1. C18H10Te4 (space group P-1): rVV10 (remark: without LO-TO splitting) top zone-centre optical mode 3128 cm-1